DFT results

HSE06 + spin-orbit coupling predicts that AlGeS (space group #166) has a undoped conductivity over relaxation time (600 K) of 0.0053 ×10¹⁸ per Ω m s and a undoped conductivity over relaxation time (900 K) of 0.11 ×10¹⁸ per Ω m s.

HSE06 + spin-orbit coupling gives gallium(III) telluride (Ga2Te3) (space group #44) a undoped conductivity over relaxation time (600 K) of 0.0014 ×10¹⁸ per Ω m s and a undoped conductivity over relaxation time (900 K) of 0.051 ×10¹⁸ per Ω m s.

r²SCAN + spin-orbit coupling predicts that MoAl5 (space group #182) (remark: The undoped crystal's own electrons and holes change the coefficient by 10 μV/K or more up to 10²¹ per cm³ at 300 K, up to 10²¹ at 600 K and up to 10²¹ at 900 K, and the second set's often at heavier doping and lower temperature too. Those values, of which some even have their sign reversed, hang on the overlap, and on giving electrons and holes the same relaxation time. HSE06 gives these bands no gap) has a undoped conductivity over relaxation time (a, 300 K) of 310 ×10¹⁸ per Ω m s, a undoped conductivity over relaxation time (a, 600 K) of 310 ×10¹⁸ per Ω m s, a undoped conductivity over relaxation time (a, 900 K) of 310 ×10¹⁸ per Ω m s, a undoped conductivity over relaxation time (c, 300 K) of 260 ×10¹⁸ per Ω m s, a undoped conductivity over relaxation time (c, 600 K) of 260 ×10¹⁸ per Ω m s and a undoped conductivity over relaxation time (c, 900 K) of 260 ×10¹⁸ per Ω m s.

HSE06 + spin-orbit coupling predicts that zinc polonide (ZnPo) (space group #216) has a undoped conductivity over relaxation time (300 K) of 0.47 ×10¹⁸ per Ω m s, a undoped conductivity over relaxation time (600 K) of 1.2 ×10¹⁸ per Ω m s and a undoped conductivity over relaxation time (900 K) of 2.2 ×10¹⁸ per Ω m s.

HSE06 predicts that TlPrTe2 (space group #166) has a undoped conductivity over relaxation time (a, 600 K) of 0.00068 ×10¹⁸ per Ω m s, a undoped conductivity over relaxation time (a, 900 K) of 0.026 ×10¹⁸ per Ω m s, a undoped conductivity over relaxation time (c, 600 K) of 0.00055 ×10¹⁸ per Ω m s and a undoped conductivity over relaxation time (c, 900 K) of 0.021 ×10¹⁸ per Ω m s.

HSE06 + spin-orbit coupling predicts that NbO2 (space group C2/m) has a undoped conductivity over relaxation time (third, 300 K) of 0.0026 ×10¹⁸ per Ω m s, a undoped conductivity over relaxation time (third, 600 K) of 0.15 ×10¹⁸ per Ω m s and a undoped conductivity over relaxation time (third, 900 K) of 0.67 ×10¹⁸ per Ω m s.

r²SCAN + spin-orbit coupling predicts that K2PtAs2 (space group #63) (remark: The undoped crystal's own electrons and holes change the coefficient by 10 μV/K or more up to 10¹⁸ per cm³ at 300 K, up to 10²⁰ at 600 K and up to 10²⁰ at 900 K, and the second set's often at heavier doping and lower temperature too. Those values hang on the gap, and on giving electrons and holes the same relaxation time. r2SCAN usually makes a gap too narrow. HSE06 gives these bands a gap of 0.86 eV) has a undoped conductivity over relaxation time (300 K) of 0.023 ×10¹⁸ per Ω m s, a undoped conductivity over relaxation time (600 K) of 1.4 ×10¹⁸ per Ω m s and a undoped conductivity over relaxation time (900 K) of 5.8 ×10¹⁸ per Ω m s.

HSE06 + spin-orbit coupling predicts that orthorhombic barium disilicide has a undoped conductivity over relaxation time (600 K) of 2.8e-05 ×10¹⁸ per Ω m s and a undoped conductivity over relaxation time (900 K) of 0.0033 ×10¹⁸ per Ω m s.

HSE06 + spin-orbit coupling gives silicon monotelluride (SiTe) (space group #36) a undoped conductivity over relaxation time (600 K) of 0.0015 ×10¹⁸ per Ω m s and a undoped conductivity over relaxation time (900 K) of 0.052 ×10¹⁸ per Ω m s.

r²SCAN + spin-orbit coupling predicts that tetragonal cadmium diphosphide has a undoped conductivity over relaxation time (900 K) of 0.00049 ×10¹⁸ per Ω m s.

r²SCAN + spin-orbit coupling gives HgGa4As4S (space group #160) (remark: The undoped crystal's own electrons and holes change the coefficient by 10 μV/K or more up to 10¹⁸ per cm³ at 900 K, and the second set's often at heavier doping and lower temperature too. Those values hang on the gap, and on giving electrons and holes the same relaxation time. r2SCAN usually makes a gap too narrow. HSE06 gives these bands a gap of 1.01 eV) a undoped conductivity over relaxation time (300 K) of 7.4e-06 ×10¹⁸ per Ω m s, a undoped conductivity over relaxation time (600 K) of 0.0073 ×10¹⁸ per Ω m s and a undoped conductivity over relaxation time (900 K) of 0.094 ×10¹⁸ per Ω m s.

HSE06 + spin-orbit coupling predicts that chalcopyrite copper indium telluride has a undoped conductivity over relaxation time (a, 600 K) of 0.0011 ×10¹⁸ per Ω m s, a undoped conductivity over relaxation time (a, 900 K) of 0.028 ×10¹⁸ per Ω m s, a undoped conductivity over relaxation time (c, 600 K) of 0.00096 ×10¹⁸ per Ω m s and a undoped conductivity over relaxation time (c, 900 K) of 0.023 ×10¹⁸ per Ω m s.

r²SCAN + spin-orbit coupling predicts that SrP3 (space group #12) (remark: The undoped crystal's own electrons and holes change the coefficient by 10 μV/K or more up to 10¹⁹ per cm³ at 300 K, up to 10²⁰ at 600 K and up to 10²⁰ at 900 K, and the second set's often at heavier doping and lower temperature too. Those values hang on the gap, and on giving electrons and holes the same relaxation time. r2SCAN can close a real gap. HSE06 gives these bands a gap of 0.31 eV) has a undoped conductivity over relaxation time (300 K) of 0.94 ×10¹⁸ per Ω m s, a undoped conductivity over relaxation time (600 K) of 2.3 ×10¹⁸ per Ω m s and a undoped conductivity over relaxation time (900 K) of 4.5 ×10¹⁸ per Ω m s.

r²SCAN + spin-orbit coupling predicts that Cu2HgSiSe4 (space group #121) (remark: The undoped crystal's own electrons and holes change the coefficient by 10 μV/K or more up to 10¹⁸ per cm³ at 300 K, up to 10¹⁹ at 600 K and up to 10²⁰ at 900 K, and the second set's often at heavier doping and lower temperature too. Those values, of which some even have their sign reversed, hang on the gap, and on giving electrons and holes the same relaxation time. r2SCAN usually makes a gap too narrow. HSE06 gives these bands a gap of 0.88 eV) has a undoped conductivity over relaxation time (a, 300 K) of 0.029 ×10¹⁸ per Ω m s, a undoped conductivity over relaxation time (a, 600 K) of 0.51 ×10¹⁸ per Ω m s, a undoped conductivity over relaxation time (a, 900 K) of 1.8 ×10¹⁸ per Ω m s, a undoped conductivity over relaxation time (c, 300 K) of 0.030 ×10¹⁸ per Ω m s, a undoped conductivity over relaxation time (c, 600 K) of 0.49 ×10¹⁸ per Ω m s and a undoped conductivity over relaxation time (c, 900 K) of 1.4 ×10¹⁸ per Ω m s.

HSE06 + spin-orbit coupling predicts that Sr2AgCuO4 (space group #123) has a undoped conductivity over relaxation time (a, 300 K) of 190 ×10¹⁸ per Ω m s, a undoped conductivity over relaxation time (a, 600 K) of 190 ×10¹⁸ per Ω m s, a undoped conductivity over relaxation time (a, 900 K) of 200 ×10¹⁸ per Ω m s, a undoped conductivity over relaxation time (c, 300 K) of 6.5 ×10¹⁸ per Ω m s, a undoped conductivity over relaxation time (c, 600 K) of 6.5 ×10¹⁸ per Ω m s and a undoped conductivity over relaxation time (c, 900 K) of 6.6 ×10¹⁸ per Ω m s.

HSE06 + spin-orbit coupling gives Y3ScS6 (space group #11) a undoped conductivity over relaxation time (best conducting, 900 K) of 7.6e-05 ×10¹⁸ per Ω m s, a undoped conductivity over relaxation time (second, 900 K) of 6.8e-05 ×10¹⁸ per Ω m s and a undoped conductivity over relaxation time (third, 900 K) of 2.6e-05 ×10¹⁸ per Ω m s.